According to r2SCAN+rVV10, Pnnm NiSb2(010) on R-3 Mo3Te4(10-11) has a work of separation (WoS) of 0.69 J m-2, a shortest interfacial contact distance of 2.65 Å and an interfacial contact potential of -0.13 eV.
According to r2SCAN+rVV10, GaKS2 (I-42d) (face: (0 0 1)) has an average surface energy γ_avg of the Wulff particle of 0.54 J m-2, a percentage area of the main crystallographic form in the equilibrium habit of 39 %, a flatness of the equilibrium crystal habit of 1, an elongation of the Wulff shape of 1.14, an ECS sphericity of 0.94 and a formation energy E_f of 5 nm NPs of -1.090 eV per atom.
At the LAK level, BaBiO3 (Pm-3m) shows a R(589 nm) of 2.957 %, a n(589 nm) of 1.379, an absorption index k at 589 nm of 0.157, a n(193 nm) of 2.330 and an absorption index k at 193 nm of 0.821.
At the HSE06 level, the (10-11) surface plane of SnRh2MgO6 (R3) (a half-occupied layer of O termination above Mg, O and O, from the bulk band edges) shows a surface ionization potential of 5.51 eV.
According to r2SCAN+rVV10, C17H12MnNO4 (P-1) has an electron effective mass at 16° from [011] of 11 m0 and a me* (8° from [100]) of 41 m0.
According to r2SCAN+D3(BJ), a nanosheet of ZrHfS2Te2 (Cm) (1 layer) has a cleavage energy Ecl of 0.33 J m-2.
According to r²SCAN, TaYbEu2O6 (C2/m) has a europium 5d occupation number per atom of 0.9, a DOS-weighted average of E − EF over occupied Eu 5d states of -5.31 eV, a europium 4f occupation number per atom of 6.8, a DOS-weighted average of E − EF over occupied Eu 4f states of -0.29 eV, an ytterbium 5d occupation number per atom of 1.1 and a DOS-weighted average of E − EF over occupied Yb 5d states of -5.51 eV.
According to HSE06+D3, C8H9NOS (P-1) (at 1.5 GPa) has a longest S bond length in the first coordination shell of 1.662 Å and a volume change of -9.911 %.
According to r2SCAN+rVV10, a 3C-Ag(100)/tetragonal BaWO4(001) junction has a shortest interfacial contact distance of 2.51 Å and an interface dipole potential of 0.757 eV.
According to r²SCAN, Ru2FeV (Fm-3m) has an interband imaginary permittivity ε″ at 3 eV of 34 and an interband imaginary permittivity ε″ at 5 eV of 10.
At the r²SCAN level, Ga5CoHf (P4/mmm) shows a shear modulus of 60 GPa and a Young's modulus of elasticity of 155 GPa.
At the r²SCAN level, tetragonal Ni2BaP4 shows a largest phonon frequency in the Brillouin zone of 455 cm⁻¹.
According to r²SCAN, Ni8BaAs4 (I4/m) has a barium 5p occupation number per atom of 6.0, a DOS-weighted average of E − EF over occupied Ba 5p states of -14.00 eV, a nickel 3d occupation number per atom of 8.9, a DOS-weighted average of E − EF over occupied Ni 3d states of -2.07 eV, an arsenic 4s occupation number per atom of 1.7 and a DOS-weighted average of E − EF over occupied As 4s states of -12.31 eV.
According to PBEsol, the (11-20) surface plane of LuNaSe2 (R-3m) (8.0 Å film) has a surface ionization potential of 5.03 eV.
At the r2SCAN shifted to the HSE06 gap level, BeNa2GeO4 (P2_1/c) shows a zero-frequency electronic refractive index of 1.62, an ion-clamped dielectric constant of 2.63, a n(589 nm) of 1.64, a long-wavelength Δn of 0.012, a Δn at 589 nm of 0.012 and an Abbe number Vd of 55.
According to r²SCAN, La2ZnPtO6 (R-3) has an effective mass of electrons of 1.25 m0.
According to r2SCAN+rVV10, Ag2SnSe2S (Cmc21) has a hull distance of 39 meV atom⁻¹, a crystal binding energy relative to isolated atoms of 3.31 eV per atom, a density ρ of 5.58 g cm⁻³ and a formation energy E_f calculated with spin–orbit coupling (SOC) of -0.262 eV per atom.
At the r²SCAN level, huttonite (ThSiO4) shows a ΔEf of -3.61 eV per atom. As measured, ThSiO4 (P21/c) has a formation enthalpy of -2110.8 kJ/mol (huttonite, 298.15 K).
According to r²SCAN, TiTa4B6 (Cmmm) has a bulk modulus B of 292 GPa.
At the r2SCAN+rVV10 level, CuCaBaSb2 (Cmc2_1) shows a barium 5p occupation number per atom of 6.0, a DOS-weighted average of E − EF over occupied Ba 5p states of -13.49 eV, a copper 3d occupation number per atom of 9.8, a DOS-weighted average of E − EF over occupied Cu 3d states of -2.50 eV, an antimony 5s occupation number per atom of 1.8 and a DOS-weighted average of E − EF over occupied Sb 5s states of -8.66 eV.
At the r2SCAN+D3(BJ) level, VMoNb2S8 (Pmm2) shows a volume per atom of 18.7 Å^3/atom.
According to r²SCAN, Sr3Ga3Ge2TaO14 (P321) has a valence-band separation Ev1 − Ev2 of 0.00 eV.
According to r2SCAN+SOC, Ga2AgPd2Y (P-3m1) has a near-Fermi-level density of states (DOS, window half-width ≈ 0.2 eV) of 0.413 states/eV per atom.
According to r²SCAN, Ag4PdBa7 (Cm) has a Ba-5d N(EF) per eV per Ba atom of 0.77, a Pd-4d N(EF) per eV per Pd atom of 0.033 and an Ag-4d N(EF) per eV per Ag atom of 0.015.